{"formula": "β-Ga2O3", "case": "Ti_Ga defect", "xc": "HSE06", "net spin moment at charge +1 [Bohr magnetons]": 0, "net spin moment at charge 0 [Bohr magnetons]": 1}
{"formula": "NbP2S6", "sg": "P1", "xc": "r2SCAN+rVV10", "in-plane effective electron mass m*e,∥ [m_e]": 1.8, "DOS effective mass md* of the conduction band [m_e]": 2.4, "CB effective density of states at 300 K [per cm³]": 9.6e+19, "E(next same-spin CB) − E(lowest CB) [eV]": 0.08, "energy of the opposite-spin conduction band minimum above the CBM [eV]": 0.18, "hole effective mass mp* [m_e]": 4.9}